Simulation summary

Ba₂ZnGa₄Ge₃ in #115 by r2SCAN -> ħω_p (intraband, unscreened) 4.64 eV, smallest principal Drude plasma energy ħω_p 1.22 eV, lowest plasmon energy ħω_pl 12.35 eV, −Re(ε)/Im(ε) at a wavelength of 633 nm 0.09, total solar absorptance of an opaque surface 39 %, T_vis of a 10 nm film 19 %
YMg₅Ni in #63 by r2SCAN -> ħω_p (intraband, unscreened) 4.16 eV, smallest principal Drude plasma energy ħω_p 3.27 eV, lowest plasmon energy ħω_pl 11.70 eV, −Re(ε)/Im(ε) at a wavelength of 633 nm 0.71, total solar absorptance of an opaque surface 26 %, T_vis of a 10 nm film 22 %
Y₆Sn₂SbSe₃ in #12 by r2SCAN+rVV10 -> ħω_p (intraband, unscreened) 3.17 eV, smallest principal Drude plasma energy ħω_p 3.05 eV, lowest plasmon energy ħω_pl 15.25 eV, total solar absorptance of an opaque surface 61 %, T_vis of a 10 nm film 39 %, width of the energy range where the principal components of Re ε differ in sign 0.00 eV
Ba2CuAu6Sn in C2/m by r2SCAN -> ħω_p (intraband, unscreened) 3.63 eV, smallest principal Drude plasma energy ħω_p 2.62 eV, −Re(ε)/Im(ε) at a wavelength of 633 nm 0.34, total solar absorptance of an opaque surface 40 %, T_vis of a 10 nm film 33 %, width of the energy range where the principal components of Re ε differ in sign 0.00 eV
Ca₃Ni₃Zn₈ in #71 by r2SCAN -> ħω_p (intraband, unscreened) 4.41 eV, smallest principal Drude plasma energy ħω_p 3.66 eV, lowest plasmon energy ħω_pl 11.53 eV, −Re(ε)/Im(ε) at a wavelength of 633 nm 0.65, total solar absorptance of an opaque surface 30 %, T_vis of a 10 nm film 27 %
NbCo₅ in #216 by r2SCAN -> ħω_p (intraband, unscreened) 3.06 eV, lowest plasmon energy ħω_pl 9.73 eV, −Re(ε)/Im(ε) at a wavelength of 633 nm 0.10, total solar absorptance of an opaque surface 36 %, T_vis of a 10 nm film 19 %, mean ε2 over 800–2500 nm (interband only, no Drude term) 65
CaRhPd₂In₄ in #166 by r2SCAN -> ħω_p (intraband, unscreened) 4.83 eV, smallest principal Drude plasma energy ħω_p 3.17 eV, lowest plasmon energy ħω_pl 11.90 eV, −Re(ε)/Im(ε) at a wavelength of 633 nm 0.48, total solar absorptance of an opaque surface 40 %, T_vis of a 10 nm film 38 %
Ti₂TlC MAX phase by r2SCAN -> ħω_p (intraband, unscreened) 3.58 eV, smallest principal Drude plasma energy ħω_p 1.79 eV, lowest plasmon energy ħω_pl 12.17 eV, total solar absorptance of an opaque surface 46 %, T_vis of a 10 nm film 22 %, width of the energy range where the principal components of Re ε differ in sign 0.00 eV